Computed values

trigonal Hg<sub>2</sub>SSe (space group P3m1, No. 156) by Stillinger-Weber (force field) => cell volume V 106.3 Å³, number of formula units Z 1, volume per atom 26.57 Å³
CaCd2As2 (space group P-3m1) by GGA-PBEsol => unit cell volume 117.6 Å³, number of atoms in the cell 5, volume per atom 23.51 Å³